Calculated properties

PET-MAD-S 1.6 (machine-learned potential) predicts that LaYAgCu in P4mm, No. 99 has a cell volume of 94.99 Å³ and a number of formula units Z of 1. GGA-PBE predicts that ZnIn2S4 in Cm has a cell volume (Z = 2) of 331.0 Å³ and a volume per atom of 23.64 Å³. GGA-PBEsol gives Ba2CoIn in R3m a cell volume (hexagonal axes, Z = 3) of 447.2 Å³. r²SCAN gives Mo4SiCN2 in Pmm2 a cell volume (Z = 1) of 90.96 Å³. r²SCAN predicts that Ba<sub>3</sub>P<sub>4</sub> in Fdd2, No. 43 has a cell volume of 1702 Å³, a number of formula units Z of 8 and a volume per atom of 30.39 Å³. DFT-LDA gives Cu<sub>2</sub>TiP<sub>2</sub> in P-3m1, No. 164 a cell volume (5 atoms) of 67.56 Å³. r²SCAN gives FeO<sub>3</sub> in Im-3, No. 204 a cell volume of 314.2 Å³, a number of atoms in the cell of 32 and a volume per atom of 9.820 Å³. r²SCAN predicts that ordered Ta<sub>2.5</sub>Nb<sub>2.5</sub>W in C2/m, No. 12 has a cell volume of 422.4 Å³ and a number of atoms in the cell of 24. r²SCAN gives GdLuS3 in Pnma a cell volume of 460.4 Å³, a number of formula units Z of 4 and a volume per atom of 23.02 Å³. revTPSS gives Hf<sub>2</sub>SnSiO<sub>8</sub> in I-4m2, No. 119 a cell volume of 289.1 Å³ and a number of formula units Z of 2. PET-MAD-S 1.6 (machine-learned potential) predicts that Pb2Ag2SeTeF2 in P4mm has a cell volume (Z = 1) of 172.5 Å³ and a volume per atom of 21.56 Å³. PET-OMat-S+D3(BJ) (machine-learned potential) predicts that cadmium(II) telluride has a cell volume (8 atoms) of 277.9 Å³.